r2SCAN run on hexagonal In3 La1 Sc5 (P6̄2m) finished: net magnetic moment μ = 0.00 Bohr magnetons per atom
r2SCAN run on rhombohedral Co1 F6 Sr1 (R3̄m) finished: lowest ω_opt(Γ) (< 0 if imaginary) = -45.95 1/cm